Simulation summary

Cs2AgF4 (space group Cmce) by DFT (PBE) → unit cell volume 635.6 Å³, number of formula units Z 4, volume per atom 22.70 Å³
hexagonal Al3Zn2NiY3 (space group P-62m) by DFT (PBEsol) → unit cell volume (9 atoms) 170.6 Å³
tetragonal PtCa2N2 (space group I4/mmm) by r2SCAN+rVV10 → unit cell volume 158.7 Å³, number of formula units Z 2, volume per atom 15.87 Å³
orthorhombic MgSe2 (space group Pnnm) by WC → unit cell volume 139.8 Å³, number of atoms in the cell 6
3C-silicon carbide (space group F-43m) by Tersoff (force field) → unit cell volume 82.84 Å³, number of atoms in the cell 8
MnO3Cl (space group Cmc21) by MACE-MPA-0+D3(BJ) (machine-learned potential) (remark: doubtful: it relaxed to a cell whose proportions differ from the given one's by over 8%) → unit cell volume (Z = 4) 389.4 Å³
CsKNa2Te2 (space group P4mm) by DFT (PBEsol) → unit cell volume 221.1 Å³, number of formula units Z 1, volume per atom 36.85 Å³
Co5Ru2 (space group C2/m) by SevenNet-0 (machine-learned potential) → unit cell volume 162.2 Å³, number of formula units Z 2
tetragonal SnMgO2 (space group P4mm) by DFT-LDA → unit cell volume 66.86 Å³, number of atoms in the cell 4, volume per atom 16.71 Å³
trigonal Si2Ge3C (space group P3m1) by HSE06 hybrid DFT → unit cell volume 108.1 Å³, number of formula units Z 1
orthorhombic InZr3B4 (space group Pmmm) by HSE06 hybrid DFT → unit cell volume (8 atoms) 104.2 Å³
hexagonal InBN2 (space group P-6m2) by DFT-LDA → unit cell volume 54.17 Å³, number of formula units Z 1